C11H4F3NS (P-1) was studied in hybrid DFT (HSE06), where its theoretical smallest valence-to-conduction band separation at the same k-point equals 4.31 eV and its theoretical Eg (with SOC) equals 4.21 eV. Within hybrid DFT (HSE06), triclinic BaSbSe2F (P-1) is found to have a theoretical smallest valence-to-conduction band separation at the same k-point of 2.11 eV. monoclinic HfRuTaO7 (P21/c) was studied in r2SCAN+rVV10, where its theoretical smallest valence-to-conduction band separation at the same k-point equals 0.36 eV. marcasite-type OsSb2 (with r2SCAN cell and atomic positions) was studied in QSGW with the vertex, where its theoretical smallest valence-to-conduction band separation at the same k-point equals 1.09 eV. Within hybrid DFT (HSE06), Cu2CoB2O6 (P21/c) is found to have a theoretical smallest valence-to-conduction band separation at the same k-point of 3.11 eV. Within hybrid DFT (HSE06), cubic Ba4Zn4Sn19 (I-43m) is found to have a theoretical smallest valence-to-conduction band separation at the same k-point of 0.43 eV. cubic Rb2TcI6 (Fm-3m) was studied in hybrid DFT (HSE06), where its theoretical smallest valence-to-conduction band separation at the same k-point equals 1.69 eV. Within hybrid DFT (HSE06), MgCdSnGeP4 (I-4) is found to have a theoretical smallest valence-to-conduction band separation at the same k-point of 1.98 eV, a theoretical Eg (with SOC) of 1.96 eV, a ρ of 3.96 g cm⁻³ and a decomposition energy ΔEd (compound minus competing phases) of 5 meV atom⁻¹. Within hybrid DFT (HSE06), monoclinic Zn2Te3O8 (C2/c) is found to have a theoretical smallest valence-to-conduction band separation at the same k-point of 4.75 eV. monoclinic LaHo3S6 (P21/m) was studied in hybrid DFT (HSE06) (remark: 4f levels left out), where its theoretical smallest valence-to-conduction band separation at the same k-point equals 1.82 eV. Within hybrid DFT (HSE06), monoclinic Rb3Dy2TmTe6 (C2/m) (remark: 4f levels left out) is found to have a theoretical smallest valence-to-conduction band separation at the same k-point of 2.65 eV. Within hybrid DFT (HSE06), CsRb2MnBr5 (I4/mcm) is found to have a theoretical smallest valence-to-conduction band separation at the same k-point of 5.01 eV. triclinic Rb2Cu(H2P2O7)2·2H2O (P-1) was studied in hybrid DFT (HSE06), where its theoretical smallest valence-to-conduction band separation at the same k-point equals 4.59 eV. Within hybrid DFT (HSE06), monoclinic C10H12CuN6S2 (P21/c) is found to have a theoretical smallest valence-to-conduction band separation at the same k-point of 3.41 eV. triclinic CsLi10MgGeSb3S16 (P-1) was studied in r2SCAN+rVV10, where its theoretical smallest valence-to-conduction band separation at the same k-point equals 2.10 eV. Within hybrid DFT (HSE06), Cs3GdO3 (C2/m) is found to have a theoretical smallest valence-to-conduction band separation at the same k-point of 3.57 eV.